First-principles data

Y3Cu2Au4 (C2/m) was studied in r2SCAN, where its reflectance (450 nm) equals 38 %, its reflectance (550 nm) equals 66 %, its reflectance (633 nm) equals 71 % and its reflectance (650 nm) equals 71 %.